Simulation summary

At the r2SCAN+U level, Cu1 Ni1 O4 V1 (space group P-1, no. 2) shows a unit cell volume (14 atoms) of 197.3 Å³.
According to r²SCAN, O24 Th1 Y15 (space group R-3, no. 148) has a unit cell volume (hexagonal axes) of 1814 Å³ and a number of formula units Z of 3.
According to GGA-PBEsol, B1 Li1 Se2 (space group Cm, no. 8) has a conventional cell volume (Z = 2) of 153.5 Å³.
According to r²SCAN, Fe3 Mn2 Zn1 (space group P4/mmm, no. 123) has a volume of the conventional unit cell of 77.64 Å³ and a number of formula units Z of 1.
At the optB86b-vdW level, Ge1 Pd1 Ta1 (space group P6_3mc, no. 186) shows a unit cell volume (6 atoms) of 95.98 Å³.
According to vdW-DF-cx, orthorhombic copper germanide has a unit cell volume (Z = 2) of 100.0 Å³.
At the rMS-RPBEl level, Ag7 Cd1 (space group Fmmm, no. 69) shows a unit cell volume (Z = 4) of 563.2 Å³.
At the r²SCAN level, C1 Se2 Ti6 (space group P-62m, no. 189) shows a cell volume (Z = 1) of 128.8 Å³ and a volume per atom of 14.31 Å³.
According to r2SCAN+rVV10, Ca2 Mn1 N2 (space group I4/mmm, no. 139) has a unit cell volume of 157.9 Å³, a number of atoms in the cell of 10 and a volume per atom of 15.79 Å³.
According to r²SCAN, V6GeP (space group Pm-3) has a cell volume (8 atoms) of 101.8 Å³ and a volume per atom of 12.72 Å³.
According to PET-MAD-S 1.6 (machine-learned potential), In2 Mg1 Sn2 Zn1 (space group Ibam, no. 72) has a cell volume of 582.3 Å³, a number of formula units Z of 4 and a volume per atom of 24.26 Å³.
At the MACE-MPA-0+D3(BJ) (machine-learned potential) level, Cs1 Li1 O2 Zn1 (space group I-4m2, no. 119) shows a unit-cell volume (Z = 2) of 152.2 Å³ and a volume per atom of 15.22 Å³.
According to r²SCAN, Na2GeO3 (sodium germanate) (space group Cmc2_1, no. 36) has a cell volume (Z = 4) of 328.8 Å³.
At the rev-vdW-DF2 level, Al1 H1 S2 (space group Pmn2_1, no. 31) shows a unit cell volume of 129.7 Å³ and a number of atoms in the cell of 8.
According to GGA-PBEsol, Cs2 Sn1 Zn1 (space group Cmcm, no. 63) has a conventional cell volume of 667.4 Å³ and a number of formula units Z of 4.
At the MACE-MPA-0 (machine-learned potential) level, A-type lutetia (space group P-3m1, no. 164) shows a conventional cell volume of 63.49 Å³, a number of formula units Z of 1 and a volume per atom of 12.70 Å³.
At the rVV10 level, C5H4N2Se2 (space group P2_1/m, no. 11) shows a cell volume V of 312.5 Å³, a number of atoms in the cell of 26 and a volume per atom of 12.02 Å³.
According to r²SCAN, Sc6Cu23 (space group Fm-3m) has a unit cell volume (Z = 4) of 1601 Å³.
At the r²SCAN level, Cu1 Na1 O8 Re2 (space group C2/m, no. 12) shows a conventional cell volume (24 atoms) of 364.6 Å³ and a volume per atom of 15.19 Å³.
According to AM05, RbNaSeO4 (space group P-3m1) has a unit cell volume of 237.1 Å³ and a number of formula units Z of 2.
At the r²SCAN level, Bi1 Mo1 Ti2 (space group I4/mmm, no. 139) shows a cell volume of 339.8 Å³ and a number of formula units Z of 4.
According to PET-OMat-S (machine-learned potential), Ga1 Os1 Tl1 (space group I4mm, no. 107) has a unit cell volume of 110.7 Å³ and a number of formula units Z of 2.
According to r2SCAN+rVV10, Ge1 K2 Mg1 Te4 (space group I-42m, no. 121) has a unit cell volume of 520.6 Å³ and a number of atoms in the cell of 16.
At the r²SCAN level, Zr5Zn (space group P4/mmm) shows a unit cell volume (6 atoms) of 130.9 Å³.